{"compound": "Sc6CoGa5", "space_group": "#65", "method": "r²SCAN", "Sc–Ga nearest-neighbor distance [Å]": 2.80, "Sc–Co nearest-neighbor distance [Å]": 2.83}
{"compound": "CuNb2Se4", "space_group": "#156", "method": "r2SCAN+rVV10", "Cu–Se nearest-neighbor distance [Å]": 2.30, "Nb–Se nearest-neighbor distance [Å]": 2.59}
{"compound": "MoMnFe", "space_group": "#74", "method": "r²SCAN", "minimum Fe–Fe interatomic distance [Å]": 2.36, "minimum Mn–Mn interatomic distance [Å]": 2.37, "Mo–Mn nearest-neighbor distance [Å]": 2.78}
{"compound": "NpH3F9", "space_group": "#9", "method": "r2SCAN+rVV10", "H–F nearest-neighbor distance [Å]": 0.97, "Np–F nearest-neighbor distance [Å]": 1.98}